DFT results

Crystal, Symmetry, System, Functional, Remark, "Average lattice thermal conductivity at 300 K from the Boltzmann transport equation (machine-learned potential, mass of one element changed) [W/m-K]", "κ_L along the highest-κ_L direction with one element's mass modified (BTE, MLIP, 300 K) [W/m-K]", "Lattice thermal conductivity along the least conductive direction at 300 K (BTE, machine-learned potential, atomic mass of one element changed) [W/m-K]", "κ_L,max/κ_L,min at 300 K with the mass of one element altered (MLIP, BTE)", "Average isotopically pure lattice thermal conductivity at 300 K (BTE, machine-learning potential, atomic mass of one element changed) [W/m-K]", Phonon BTE thermal conductivity in the a direction at 300 K from an ML potential with a modified mass for one atomic species [W/m-K]
LuV(BO3)2, R-3, "temperature: 300, grain: 50, mass of: Lu, mass: 88.9", "Boltzmann equation in PET-OMat, on a structure that the potential relaxed and DFT didn't, with Lu's mass set to 88.9", without scattering by spins, 10.65, 10.89, 10.17, 1.07, 10.75, 10.89